DFT results

| crystal | symmetry | case | method | remark | result |
|---|---|---|---|---|---|
| DyTlK2I6 | R3, #146 | - | r²SCAN+rVV10 | - | volume per atom 45.5 Å3/atom |
| Bi2AuRb2Cs3 | R-3m, #166 | - | r²SCAN+rVV10 | - | volume per atom 43.7 Å3/atom |
| Nb6Sr2BaF20 | Cc, #9 | - | r²SCAN | - | net magnetization 0.00 μB/atom |
| Al5Pt2Co2Rh | P4/mmm, #123 | - | MACE-MPA-0 (machine-learned potential) | - | enthalpy of formation -0.83 eV per atom |
| α-Al(111)/WC-type MoP(0001) stack, fit 4 | - | - | r²SCAN+rVV10 | - | interfacial work of separation 4.28 J/m²; minimum distance across the interface d_min 2.51 Å; ΔΦ (film relative to the substrate) -0.0880 eV |
| F-43m CuI(110) on P3m1 CuScS2(11-20) | - | - | r²SCAN+rVV10 with HSE06 band edges | - | band offset VBM(film) − VBM(substrate) 0.83 eV; band offset CBM(film) − CBM(substrate) 1.54 eV |
| amorphous Si3N4 | - | Br on N's site, mean over sites | r²SCAN | the same calculation in HSE06 failed its lab check in oxides; a learned potential made the glass | (+2/+1) double donor level above the valence band 1.45 eV; (+1/0) donor level above the valence band 1.29 eV; (0/-1) acceptor level above the valence band 2.28 eV; (+2/0) transition level above the valence band 1.37 eV |
| TiCaF6 | Fm-3m, #225 | electrons as charge carriers | HSE06+SOC | The electrons are so heavy that they may hop rather than move in bands, which the calculation assumes | peak thermoelectric power factor per relaxation time at 300 K 20 ×10¹⁰ W/(m K² s); peak thermoelectric power factor per relaxation time at 600 K 16 ×10¹⁰ W/(m K² s); peak thermoelectric power factor per relaxation time at 900 K 12 ×10¹⁰ W/(m K² s) |
| Rh3Ba | R-3m, #166 | - | r²SCAN | - | real part of the dielectric function at 633 nm -6.4; optical dielectric constant (imaginary part, 633 nm) 22 |
| BiMgSr2P | Cmc21, #36 | electrons as charge carriers | r²SCAN+SOC | The undoped crystal's own electrons and holes change the coefficient by 10 μV/K or more up to 10¹⁸ per cm³ at 900 K, and the second set's often at heavier doping and lower temperature too. Those values hang on the gap, and on giving electrons and holes the same relaxation time. r2SCAN usually makes a gap too narrow. HSE06 gives these bands a gap of 0.95 eV | thermopower S with 1e+18 carriers/cm³ at 600 K -488 μV/K; thermopower S with 1e+19 carriers/cm³ at 600 K -293 μV/K; thermopower S with 1e+20 carriers/cm³ at 600 K -124 μV/K; thermopower S with 1e+21 carriers/cm³ at 600 K -49 μV/K |
| ZnAg8 | I4/mmm, #139 | - | r²SCAN | - | spectral reflectance R(λ) at 450 nm 93 %; spectral reflectance R(λ) at 550 nm 95 %; spectral reflectance R(λ) at 633 nm 96 %; spectral reflectance R(λ) at 650 nm 96 % |
| Al2LaSr2O7 | I4/mmm, #139 | - | r²SCAN | - | C_abs/V of a small sphere in water (400–700 nm) 3.2 μm²/μm³; C_abs/V of a small sphere in water (700–1350 nm) 14 μm²/μm³ |